First-principles data

C7H3ClN2O2 (P-1), uniaxial [010] strain of +0.8% by HSE06+D3 => calculated smallest direct gap 3.908 eV
Cu2ZnGeS2Te2 (Fmm2), at 4 GPa by PET-OMat-S (machine-learned potential) => lowest optical phonon at the zone centre (negative if imaginary) 47.17 cm⁻¹
Y5SiS4 (I4/m) by r²SCAN => field gradient Vzz (Si) 1.06 ×10²¹ V/m², field gradient's asymmetry (Si) 0.00, field gradient Vzz (S) -0.66 ×10²¹ V/m², field gradient's asymmetry (S) 0.99, quadrupole coupling size (S) 1.10 MHz, highest NQR line (S) 0.637 MHz
chromium nickel germanide (Cr2Ni9Ge) (P4/mmm) by r²SCAN => width of hyperbolic range 0.00 eV, mean interband ε2 from 800 to 2500 nm 54
Fe4Al3 (I4/mmm) by r²SCAN => unscreened plasma energy of free electrons 3.24 eV, least unscreened plasma energy over polarisations 2.11 eV, lowest plasmon 18.50 eV, plasmonic quality −ε1/ε2 at 633 nm 0.23, sunlight absorbed by an opaque piece 40 %, daylight through a 10 nm film 25 %
scandium magnesium tin carbide (Sc4MgSnC2) (P-6m2) by r²SCAN => mean Bader basin volume (Sc) 12.0 Å³, mean Bader basin volume (Mg) 33.6 Å³, mean Bader basin volume (Sn) 32.6 Å³, mean Bader basin volume (C) 18.4 Å³
Fm-3m Au(110) on F-43m InP(110) by r2SCAN+rVV10 with HSE06 band edges (remark: this method failed a lab check: a barrier's change between two metals on one substrate) => electron barrier 0.387 eV, hole barrier 0.995 eV [lab value: Au on InP: Schottky barrier for electrons = 0.5 eV (300 K, n-type), Schottky barrier for holes = 0.77 eV ((-1-1-1) face, 300 K, p-type, chemically etched surface, photoresponse)]
CuYCaTe2Se (Cmcm), hole carriers by r2SCAN + spin-orbit coupling (remark: The undoped crystal's own electrons and holes change the coefficient by 10 μV/K or more up to 10¹⁹ per cm³ at 900 K, and the second set's often at heavier doping and lower temperature too. Those values hang on the gap, and on giving electrons and holes the same relaxation time. r2SCAN usually makes a gap too narrow. HSE06 gives these bands a gap of 1.01 eV) => highest power factor over relaxation time (with a coefficient of at least 100 microvolt per K, 300 K) 3.1 ×10¹⁰ W/(m K² s)
half-Heusler SnPdHf, +2.4% biaxial (111) strain at constant perpendicular cell length by GGA-PBEsol => calculated band gap 0.2 eV
Co2PtNi2 (C2/m) by SevenNet-0 (machine-learned potential) (remark: without LO-TO splitting) => highest zone-center phonon 230 cm-1
calcium-ferrite-type CaGa2O4 (Pnma) by the Bethe-Salpeter equation (on r2SCAN's bands) => binding energy of the lowest singlet exciton by the Bethe-Salpeter equation 0.274 eV, height of the lowest singlet exciton above the lowest triplet 36.7 meV, best-polarised oscillator strength of the first bright exciton 1.5 per nm³, total oscillator strength of the first bright exciton 0.49 per nm³, separation of the lowest singlet from the first that isn't dark 0.000 meV, height of the first bright exciton above the lowest singlet 0.000 meV
Sr2ZnTeO6 (P21/c) by r²SCAN => volume 13 Å³/atom
potassium gold plutonium oxide (K2AuPuO6) (I4/mmm) by r2SCAN+U => electrons per atom (filled shells, K 3p) 6.0, band centre from the valence band top (filled shells, K 3p) -12.30 eV, electrons per atom (filled shells, Au 5d) 8.6, band centre from the valence band top (filled shells, Au 5d) -4.08 eV, electrons per atom (filled shells, Pu 6d) 1.7, band centre from the valence band top (filled shells, Pu 6d) -3.86 eV
GdBrF2 (R-3m) by r2SCAN+rVV10 => site moments (Gd) 6.88 μB
magnesium lanthanum palladium silicide (MgLaPdSi2) (I-4m2), neutral Mg-on-Pd antisite defect, supercell size: 25 atoms by BEEF-vdW => density of states within about 0.4 eV of the Fermi level 0.309 states/eV per atom
In2NP (P3m1), P3m1-ordered, unlike-pair fraction 38% by PET-OMat-S (machine-learned potential) => volume 21 Å³/atom
intermetallic TaW4 (R-3m), +2% biaxial (11-20) strain at constant perpendicular cell length by PET-OMAD-S (machine-learned potential) => lowest optical phonon at the zone centre (negative if imaginary) 141.7 cm⁻¹
LaCr2AmO6 (Pmc21) by r2SCAN+U => electron effective mass 17.00 m_e
WMo2S2Se4 (Cm) by r2SCAN+D3(BJ) => lowest optical phonon at the zone centre (negative if imaginary) 96.23 cm⁻¹
CuEr2B4O10 (P2_1/c) by r2SCAN+U => field gradient Vzz (Cu) -17.5 ×10²¹ V/m², field gradient's asymmetry (Cu) 0.48, quadrupole coupling size (Cu) 93.3 MHz, highest NQR line (Cu) 48.4 MHz
Zn3Be2Se4Te (R3m), -2% (11-20) biaxial strain by HSE06 => lowest optical phonon at the zone centre (negative if imaginary) 40.06 cm⁻¹
intermetallic Pt4Cu7Au (P-3m1) by r²SCAN => unscreened plasma energy of free electrons 6.81 eV, least unscreened plasma energy over polarisations 4.66 eV, plasmonic quality −ε1/ε2 at 633 nm 0.90, sunlight absorbed by an opaque piece 27 %, daylight through a 10 nm film 28 %, width of hyperbolic range 0.00 eV
Si(CN2)2 (Pn-3m), C and N on each other's sites, charge: 0 by r²SCAN => energy to exchange two nearby atoms 2.87 eV
intermetallic CaMg (Pm-3m) by r²SCAN => plasma frequency 6.14 eV, rms Fermi velocity 7.63 ×10⁵ m/s, resistivity times mean free path 10.6 ×10⁻¹⁶ Ω m²
trigonal GeO2(10-10) on top of aragonite-type LaBO3(011) by r2SCAN+rVV10 => shortest distance across 1.76 Å, interface dipole 1.94 eV
intermetallic ZrPtZn2 (F-43m) by LDA => volume 15 Å³/atom
intermetallic Ta2NbMn9 (P1) by r²SCAN => bulk modulus 100 GPa
TiSnTaS6 (P3m1) by rVV10 => calculated band gap 0.0 eV
Rb2Na(CO3)2 (R-3m) by r²SCAN => Curie temperature 30 K
C10H12N2OS2 (P-1) by r2SCAN+rVV10 => mean Bader basin volume (C) 9.9 Å³, mean Bader basin volume (H) 6.2 Å³, mean Bader basin volume (O) 14.2 Å³, mean Bader basin volume (N) 12.9 Å³, mean Bader basin volume (S) 27.4 Å³
intermetallic Fe2CuSn2 (Pmma) by PBEsol+DMFT at 600 K with a fixed double counting => magnetic ions' share of the states at the poorer edge of the gap by DMFT, taken as 0 if there is no gap or a wide band sets it 0.00 %
TiFe2Pt3 (Pmmm) by r2SCAN + spin-orbit coupling => magnetic anisotropy constant 1.93 MJ/m³, magnetic anisotropy energy 0.52 meV per magnetic atom, magnetic anisotropy field 5.8 T, magnetic hardness parameter 1.87, bound on the energy product 137 kJ/m³, spin magnetisation 0.83 T